Calculations on TaAs (space group I41md) with DFT-r2SCAN yield a net magnetic moment of 0.00 μB/formula unit. With DFT-HSE06, we obtain for TaAcO4 (space group Cmc21) a net moment of 0.00 μB per formula unit. With DFT (LDA), we obtain for VPBr (space group P3m1) (remark: another spin order may be lower) a total magnetic moment per formula unit of 1.02 μB. With r2SCAN+rVV10, we obtain for BiSCl (space group R-3m) a magnetic moment of 0.00 μB per formula unit.